Computed values

Within PET-OMAD-S (machine-learned potential), Au1 Cu2 Pd3 Pt2 [C2/m, no. 12] is found to have a cell volume V of 228.1 Å³ and a number of formula units Z of 2.
Within SevenNet-l3i5+D3(BJ) (machine-learned potential), O3 Sn1 Zn1 [C2/m, no. 12] is found to have a cell volume V (Z = 4) of 249.7 Å³ and a volume per atom of 12.49 Å³.
Within GFN1-xTB (tight binding), ordered In0.75Ga0.25N [R-3m, no. 166] is found to have a cell volume V (hexagonal axes, 24 atoms) of 322.0 Å³.
Ba1 O6 Sr1 Ti2 [Amm2, no. 38] was studied in GGA-PBE, where its cell volume V equals 258.1 Å³ and its number of atoms in the cell equals 20.
Within HSE, Sc2TiN3 [Immm] is found to have a cell volume V (12 atoms) of 126.0 Å³.
EuCo2Ga3 [Cmcm] was studied in PBE+U, where its cell volume V (24 atoms) equals 410.2 Å³.
B1 Be1 Hf1 [Pmmm, no. 47] was studied in r²SCAN, where its cell volume V (6 atoms) equals 67.68 Å³.
As4 Ta3 W1 [Cm, no. 8] was studied in MACE-MPA-0 (machine-learned potential), where its cell volume V (Z = 4) equals 548.9 Å³.